DFT results

HSE run on tetragonal Na3PS4 finished: total magnetic moment = 0.00 μB per formula unit
r²SCAN run on CdGeO3 in C2/c finished: total magnetic moment = 0.00 μB per formula unit
r²SCAN+rVV10 run on Hf21Te8Se6 in Imm2 finished: total magnetic moment = 0.00 μB per formula unit
r²SCAN+U run on B2CoO6Y in P212121 finished: total magnetic moment = 0.00 μB per formula unit
r²SCAN run on Al2NbTi2 in C2/m finished: total magnetic moment = 0.52 μB per formula unit
r²SCAN run on Cd4FeMn2Ni4 in P4/mmm finished: total magnetic moment = 12.42 μB per formula unit
GGA-PBEsol run on GdSF in P4/nmm (remark: other calculations of this phase find no net moment) finished: total magnetic moment = 7.00 μB per formula unit
r²SCAN run on RuTcV2 in Fm-3m finished: total magnetic moment = 0.65 μB per formula unit
r²SCAN+rVV10 run on Al2CrMn in Fm-3m (remark: another spin order may be lower) finished: total magnetic moment = 4.72 μB per formula unit
AM05 run on Ga2MnSn6 in P-62m (remark: not the ground state) finished: total magnetic moment = 2.19 μB per formula unit
r²SCAN run on FeNiTi4 in F-43m finished: total magnetic moment = 0.20 μB per formula unit
r²SCAN run on Ca2N3Sr2 in C2/m finished: total magnetic moment = 0.00 μB per formula unit
r²SCAN+U run on GeMnNi2O6 in R3 finished: total magnetic moment = 1.0 μB per formula unit
r²SCAN run on PZr3 in I-4 finished: total magnetic moment = 0.00 μB per formula unit
r²SCAN run on GaHf2O8Ta in I-42m finished: total magnetic moment = 0.00 μB per formula unit
r²SCAN run on In9As8N in P1 finished: total magnetic moment = 0.00 μB per formula unit